Calculated properties

According to r2SCAN+D3(BJ), a 2D sheet of ordered ZrSe<sub>0.5</sub>Te<sub>1.5</sub> [P-3m1, trigonal] (1 monolayer) has an energy of cleavage of 0.36 J/m^2.

According to HSE06, Sr<sub>2</sub>Cu<sub>2</sub>Cr<sub>2</sub>TeS<sub>5</sub> [Pm, monoclinic] (remark: doubtful) has a directional harmonic mean hole mass ⟨1/m<sub>h</sub>*⟩⁻¹ of 1.049 m_0.

According to r²SCAN, LiSi<sub>2</sub>B [P4<sub>2</sub>/nmc, tetragonal] has an E<sub>hull</sub> of 5 meV atom⁻¹, a cohesive energy E<sub>c</sub> of 4.43 eV/atom and a D<sub>calc</sub> of 2.39 g/cc.

According to r²SCAN, Mn2FeAl [P4mm] has an optical absorption per unit volume of a small spherical particle in water between 400 and 700 nm of 14 μm²/μm³ and an optical absorption per unit volume of a small spherical particle in water between 700 and 1350 nm of 5.0 μm²/μm³.

According to PBEsol+DMFT at 600 K with a fixed double counting, Zr<sub>4</sub>V<sub>3</sub>CrAs<sub>4</sub> [Pm, monoclinic] (double counting: fixed, bands: pbesol, kelvin: 600) has a magnetic-ion contribution to the states at the poorer edge of the DMFT gap (0 if there is no gap or a wide band sets it) of 0.00 %.

At the r2SCAN+rVV10 level, BaB<sub>2</sub>ZrS<sub>3</sub>O<sub>3</sub> [P1, triclinic] shows an electron band mass of 2.23 m_0.

According to r2SCAN+rVV10, a neutral Te vacancy in 1T-HfTe2 [P-3m1] (Te-rich) has a formation energy of 3.19 eV.

At the HSE06 level, RaFe<sub>2</sub>(PO<sub>4</sub>)<sub>2</sub> [P-1, triclinic] shows a maximum absolute local magnetic moment on Fe (atomic-sphere integration) of 3.49 μB.

At the r²SCAN level, MgTi<sub>2</sub>O<sub>2</sub>(PO<sub>4</sub>)<sub>2</sub> [P2<sub>1</sub>/c, monoclinic] (600 K) shows a lattice contribution to the thermal conductivity parallel to a of 3.3 W/m-K, a κ<sub>lat</sub> (b axis) of 3.1 W/m-K and a κ<sub>ph</sub> ∥ c of 3.1 W/m-K.

According to r²SCAN, ZrCo<sub>2</sub>Al<sub>5</sub> [I4/mmm, tetragonal] has a calculated bandgap energy of 0.00 eV.

According to r2SCAN + spin-orbit coupling, FeRu<sub>3</sub>Al<sub>4</sub> [I4/mmm, tetragonal] has a magnetocrystalline anisotropy constant of -1.31 MJ/m³ and a magnetic anisotropy energy (MAE) of -0.87 meV per magnetic atom.

According to r2SCAN+rVV10, Rb<sub>2</sub>MgNp<sub>2</sub>Se<sub>6</sub> [C2/m, monoclinic] has a main component V<sub>zz</sub> of the EFG tensor at Rb of -4.95 ×10²¹ V/m², an asymmetry parameter of the electric field gradient at Rb of 0.03, a modulus of the rubidium nuclear quadrupole coupling e²Qq/h of 16.0 MHz, a highest ν<sub>NQR</sub>(Rb) of 7.99 MHz, a main component V<sub>zz</sub> of the EFG tensor at Mg of -0.178 ×10²¹ V/m² and an asymmetry parameter of the electric field gradient at Mg of 0.32.

According to r²SCAN, tetragonal Ruddlesden–Popper Ca<sub>3</sub>Mn<sub>2</sub>O<sub>7</sub> (remark: not the ground state) has a total magnetic moment per atom of 0.50 μB per atom.

According to r2SCAN + spin-orbit coupling, free carriers (electrons) in Ba<sub>2</sub>AgSi<sub>3</sub> [Fddd, orthorhombic] (remark: The undoped crystal's own electrons and holes change the coefficient by 10 μV/K or more up to 10¹⁹ per cm³ at 300 K, up to 10²⁰ at 600 K and up to 10²⁰ at 900 K, and the second set's often at heavier doping and lower temperature too. Those values hang on the gap, and on giving electrons and holes the same relaxation time. r2SCAN usually makes a gap too narrow) has a maximum power factor divided by relaxation time at room temperature of 10 ×10¹⁰ W/(m K² s), a maximum power factor divided by relaxation time at 600 K of 26 ×10¹⁰ W/(m K² s) and a maximum power factor divided by relaxation time at 900 K of 39 ×10¹⁰ W/(m K² s).

At the r²SCAN level, Ba2Ta2O7 [Cmcm] shows an avg. Bader charge (Ba) of 1.62 e, an avg. Bader charge (Ta) of 2.96 e and an avg. Bader charge (O) of -1.31 e.

At the r²SCAN level, Sr<sub>2</sub>Ca<sub>6</sub>IrPt [Fm-3m, cubic] shows a Fermi-level DOS including spin-orbit effects of 0.69 per eV per atom.

At the PBEsol level, AgGaTe2 [R3m] (on the lattice of AgInTe2) shows a minimum optical phonon frequency ω<sub>min</sub> at the Γ point (imaginary modes negative) of 36.73 cm⁻¹.

At the CAM-B3LYP level, PbZn<sub>4</sub>S<sub>3</sub>Se<sub>2</sub> [R3m, rhombohedral] shows a calculated bandgap energy of 3.89 eV.

According to r2SCAN+rVV10, Ac(NO<sub>3</sub>)(OH)<sub>2</sub> [P2<sub>1</sub>, monoclinic] has an electron effective mass m<sub>e</sub>* along the b direction of 2.9 m_0 and a m<sub>e</sub>* at 4° from c of 14 m_0.

According to r²SCAN, La<sub>2</sub>Pd<sub>2</sub>GeP [P-6m2, hexagonal] has an unscreened Drude plasma energy of 3.12 eV, a smallest principal Drude plasma energy ħω_p of 1.18 eV, a lowest volume plasmon energy E<sub>p</sub> of 13.76 eV, a solar absorptance α<sub>s</sub> (opaque) of 52 %, a T<sub>lum</sub> (film thickness 10 nm) of 40 % and a width of the hyperbolic frequency range of 0.21 eV.

According to r²SCAN, MgMn<sub>4</sub>Pd<sub>15</sub> [P4/mmm, tetragonal] has a resistivity × MFP, worst axis of 18.7 ×10⁻¹⁶ Ω m².

According to r2SCAN+U, O 1s core electrons in monoclinic Sr₂CoMoO₆ [C2/m, No. 12] has a binding energy relative to the valence band maximum of 528.39 eV.

According to r2SCAN+U, Tl<sub>2</sub>Cu<sub>3</sub>(SeO<sub>3</sub>)<sub>6</sub> [P-1, triclinic] has a main component V<sub>zz</sub> of the EFG tensor at Tl of -21.9 ×10²¹ V/m² and an asymmetry parameter of the electric field gradient at Tl of 0.16.

Measurements on Ca3N2 (Ia-3) find a density of 2.62 g/cm³. Measurements on Ca3N2 (α, anti-bixbyite, Ia-3) find a band gap of 1.55 eV. According to HSE06, beta-tricalcium dinitride has a calculated direct band gap of 1.84 eV, a D<sub>calc</sub> of 2.72 g/cc and an energy relative to the most stable decomposition products of 18 meV atom⁻¹.

According to DSH, C<sub>12</sub>H<sub>24</sub>N<sub>2</sub>Te<sub>2</sub> [P-1, triclinic] has a calculated bandgap energy of 3.05 eV.

At the HSE06 + spin-orbit coupling level, electrons in Cu3TaTeSe2S [Cm] shows a 900 K Seebeck coefficient when doped to 1e+18 carriers per cubic centimeter of -742 uV/K, a 900 K Seebeck coefficient when doped to 1e+19 carriers per cubic centimeter of -544 uV/K, a 900 K Seebeck coefficient when doped to 1e+20 carriers per cubic centimeter of -345 uV/K and a 900 K Seebeck coefficient when doped to 1e+21 carriers per cubic centimeter of -148 uV/K.

According to r²SCAN, PtAlGe [F-43m, cubic] has a plasma frequency of 7.01 eV, a root-mean-square Fermi velocity of 9.90 ×10⁵ m/s and a ρ<sub>0λ</sub> product of 10.6 ×10⁻¹⁶ Ω m².

At the HSE06 level, Pd migration by the interstitial mechanism in SiGe (ordered zinc-blende, charge 0) shows a 3D migration barrier of 0.30 eV.

According to r2SCAN+rVV10, Cs<sub>2</sub>PtI<sub>2</sub>Br<sub>4</sub> [I4/mmm, tetragonal] has a 5p orbital population per Cs atom (occupied states) of 6.0, a mean energy of the filled cesium 5p states measured from the valence band edge of -7.04 eV, a 5d orbital population per Pt atom (occupied states) of 8.4, a mean energy of the filled platinum 5d states measured from the valence band edge of -3.59 eV, a 5p orbital population per I atom (occupied states) of 5.3 and a mean energy of the filled iodine 5p states measured from the valence band edge of -1.30 eV.

At the r2SCAN with HSE06 band edges level, Pt incorporated on the La sublattice (Pt<sub>La</sub>) in A-type lanthanum(III) oxide (at the defect's most favorable μ limit) (remark: further charges may be stable) shows a formation energy in the -3 charge state with the Fermi level at the valence band maximum of 10.39 eV.

At the B3LYP level, orthorhombic perovskite strontium zirconium oxide [Pnma, orthorhombic] (r2SCAN-optimized structure) shows a calculated direct band gap of 5.71 eV.

According to HSE06, AgCuAl<sub>2</sub>Se<sub>4</sub>(102) [I-42m, tetragonal] (top layer Se, then AgCuAl<sub>2</sub>Se<sub>2</sub>, from the bulk band edges) has a valence band maximum below the vacuum level of 5.88 eV.